Calculated properties

PBEsol gives NaFeO2 [R-3m] (remark: other calculations of this phase find no net moment) a total magnetic moment of 1.0 μB per formula unit.

r2SCAN+rVV10 predicts that Sc2Co4SnGe [P4/nmm] (remark: another spin order may be lower) has a total magnetic moment of 2.12 μB per formula unit.

r2SCAN predicts that Ag3O [P63/m] has a total magnetic moment of 0.00 μB per formula unit.

PBEsol+SOC gives CrNi2AuN [P4/mmm] (remark: not the ground state) a total magnetic moment of 2.55 μB per formula unit.

WC gives Fe2Pt7 [P-31m] a total magnetic moment of 8.47 μB per formula unit.

r2SCAN+rVV10 predicts that ScAlNb2Te6 [P-3m1] (remark: the magnetic order is undecided) has a total magnetic moment of 0.38 μB per formula unit.

r2SCAN gives Hf6Os4Au3 [I4/mmm] a total magnetic moment of 0.00 μB per formula unit.

PBE gives Fe2CoAl [P4/mmm] (remark: another spin order may be lower) a total magnetic moment of 5.72 μB per formula unit.